Task: estimate the PBEsol result for FeIr3 (space group Pm-3m) (remark: doubtful).
Answer: magnetocrystalline anisotropy per atom (positive favours an easy axis over an easy plane) -1.414 meV/atom and Ku -16.93 MJ/m³